crystal & space group & theory & result \\
\hline
Ni$_4$Pt$_4$Co & No. 139 & PET-OMat-S (machine-learned potential) & unit-cell volume (18 atoms) 237.2 Å³ \\
Re23OsAl24Si24 & Amm2 & r2SCAN & unit-cell volume 1943 Å³; number of formula units Z 2 \\
CdZnGeSiO$_6$ & No. 146 & PBEsol & unit-cell volume (hexagonal axes) 306.7 Å³; number of formula units Z 3 \\
ZrMo3S8 & Pmm2 & PBE+D3(BJ) & unit-cell volume 217.3 Å³; number of formula units Z 1 \\